Computed values

GeO₇Sc₂Si (P2₁, No. 4) by DFT (r2SCAN) => conventional cell volume 262.4 Å³, number of atoms in the cell 22, volume per atom 11.93 Å³